At the DFT (PBE) level, magnesium metavanadate (MgV2O6) (C2/m) shows a unit cell volume (18 atoms) of 247.4 Å³. At the PET-OMat-S (machine-learned potential) level, zirconium monosilicide (ZrSi) (P63/mmc) shows a unit cell volume of 83.14 Å³, a number of atoms in the cell of 4 and a volume per atom of 20.78 Å³. According to HSEsol+SOC, Pt2YBa (P4/mmm) has a unit cell volume of 94.47 Å³ and a number of formula units Z of 1. At the vdW-DF-C09 level, CdMg4S5 (I-4m2) shows a unit cell volume of 468.2 Å³ and a number of formula units Z of 2.